Computed values

- Pb6Se5 (C2/m), holes: r2SCAN + SOC (remark: The undoped crystal's own electrons and holes change the coefficient by 10 μV/K or more up to 10²⁰ per cm³ at 300 K, up to 10²¹ at 600 K and up to 10²¹ at 900 K, and the second set's often at heavier doping and lower temperature too. Those values, of which some even have their sign reversed, hang on the overlap, and on giving electrons and holes the same relaxation time. r2SCAN can close a real gap. HSE06 gives these bands no gap) Seebeck coefficient α for a doping density of 1e+18/cm³ at 600 K -14 μV/K, Seebeck coefficient α for a doping density of 1e+19/cm³ at 600 K -13 μV/K, Seebeck coefficient α for a doping density of 1e+20/cm³ at 600 K -4 μV/K, Seebeck coefficient α for a doping density of 1e+21/cm³ at 600 K 37 μV/K
- calcium indate (CaIn2O4) (Fd-3m), electrons: r2SCAN + SOC Seebeck coefficient α for a doping density of 1e+18/cm³ at 600 K -437 μV/K, Seebeck coefficient α for a doping density of 1e+19/cm³ at 600 K -244 μV/K, Seebeck coefficient α for a doping density of 1e+20/cm³ at 600 K -87 μV/K
- barium hexafluorogermanate (BaGeF6) (R-3m), holes: HSE06 + SOC Seebeck coefficient α for a doping density of 1e+18/cm³ at 600 K 746 μV/K, Seebeck coefficient α for a doping density of 1e+19/cm³ at 600 K 548 μV/K, Seebeck coefficient α for a doping density of 1e+20/cm³ at 600 K 351 μV/K, Seebeck coefficient α for a doping density of 1e+21/cm³ at 600 K 164 μV/K
- hexagonal GeSb4Te7 (P-3m1), holes: r2SCAN + SOC (remark: The undoped crystal's own electrons and holes change the coefficient by 10 μV/K or more up to 10¹⁸ per cm³ at 300 K, up to 10¹⁹ at 600 K and up to 10²⁰ at 900 K, and the second set's often at heavier doping and lower temperature too. Those values hang on the gap, and on giving electrons and holes the same relaxation time. r2SCAN usually makes a gap too narrow. HSE06 gives these bands a gap of 0.10 eV) Seebeck coefficient α for a doping density of 1e+19/cm³ at 600 K 185 μV/K, Seebeck coefficient α for a doping density of 1e+20/cm³ at 600 K 165 μV/K